Calculations on an Y interstitial (Y_i) in YLiKF5 (space group P2_1/c) (growth conditions most conducive to defect formation) with r²SCAN with HSE06 band edges (remark: further charges may be stable) yield an E_f(q = -3, E_F = E_VBM) of 32.27 eV. With r²SCAN+U, we obtain for UAm3O7 (space group Cmcm) an occupation n_5f per Am atom of 6.2, a mean energy of the filled americium 5f states measured from the valence band edge of -1.07 eV, an occupation n_2p per O atom of 4.7 and a mean energy of the filled oxygen 2p states measured from the valence band edge of -4.40 eV. With GGA-PBEsol, we obtain for PtCoLaSi2 (space group P4/nmm) (at the lattice parameters of LaIrPtSi2) an aggregate shear-wave velocity V_S of 2.559 km/s and a Debye temperature derived from elastic moduli of 327.6 K. With WC, we obtain for Ga2ZnTa (space group P4/mmm) (at the lattice parameters of TaZnAl2) a mean density of states in a window of roughly ±0.2 eV centred on E_F of 0.496 states/eV per atom. Calculations on cubic ScPtSb(110)/cubic BP(110) with r²SCAN+rVV10 yield a work of separation per unit area of 1.89 J m-2, a shortest distance across the interface of 2.30 angstrom and an interface dipole (ID) of -1.20 eV. With r²SCAN+rVV10, we obtain for Bi8Au3Ni (space group R-3) an imaginary part of the dielectric constant due to interband transitions at 0.5 eV of 67, an imaginary part of the dielectric constant due to interband transitions at 0.75 eV of 60, an imaginary part of the dielectric constant due to interband transitions at 1 eV of 64, an imaginary part of the dielectric constant due to interband transitions at 1.25 eV of 50, an imaginary part of the dielectric constant due to interband transitions at 1.5 eV of 44 and an imaginary part of the dielectric constant due to interband transitions at 2 eV of 30. Calculations on hcp Ti (without spin polarization) with r²SCAN yield a crystallographic density D_x of 4.59 g/cm3, an energy of cohesion of 4.67 eV/atom and a total density of states (TDOS) at E_F of 0.811 per eV per atom. When Ti (P63/mmc) is measured, the cohesive energy is 4.85 eV per atom (tabulated as surface binding energy, taken equal to cohesive energy). When Ti (hcp, P63/mmc) is measured, the density is 4.506 g/cm³ (298 K). Calculations on hole-type charge carriers in SnTi3O8 (space group Immm) with HSE06 + spin-orbit coupling yield a peak τ-scaled power factor σS²/τ at 300 K of 5.8 ×10¹⁰ W/(m K² s), a peak τ-scaled power factor σS²/τ at 600 K of 15 ×10¹⁰ W/(m K² s) and a peak τ-scaled power factor σS²/τ at 900 K of 27 ×10¹⁰ W/(m K² s). With r²SCAN, we obtain for Tl6TeO6 (space group R-3) a K/μ of 3.03, a speed of longitudinal sound waves of 2.24 km/s, a shear sound velocity of 1.07 km/s, an average sound velocity of 1.21 km/s, a Debye temp. of 134 K and a minimum lattice thermal conductivity of 0.34 W/(m K). Calculations on SrAu8Bi3 (space group P3m1) with r²SCAN yield an unscreened intraband plasma energy of 3.05 eV, a smallest principal Drude plasma energy ħω_p of 2.56 eV, a lowest bulk plasmon energy of 10.88 eV, a −ε′/ε″ (633 nm) of 0.25, a solar absorptance of an opaque sample of 37 % and a VLT (10 nm film) of 17 %. With r²SCAN, we obtain for HfZn2F8 (space group C2/m) a hole effective mass at 6° from the normal to the ab plane of 1.8 m_e and a m_h* (6° from a) of 4.8 m_e. Calculations on the (1 0 -2) HfSe2O6 surface (space group P2_1/c) (terminated by a half-occupied layer of HfSe2, with O beneath, from the bulk band edges) with r²SCAN yield a surface electron affinity (EA) of 2.53 eV. With r²SCAN+rVV10, we obtain for Ti2Zr3Ge3 (space group P6_3/mcm) a formation energy per atom of -0.90 eV/atom. With r²SCAN, we obtain for the (12-32) Bi4Ca12K3Se3Br9 surface (space group R32) a surface formation energy of 0.34 J m-2. With r²SCANh, we obtain for CaMg8Hg7Zn16S32 (space group P-42m) a net magnetic moment μ of 0.00 μB/atom. With r²SCAN+rVV10, we obtain for C15H13NO2 (space group P-1) an energy above the hull (EAH) of 277 meV per atom, an energy of cohesion of 5.09 eV/atom and a crystallographic density D_x of 1.43 g/cm3.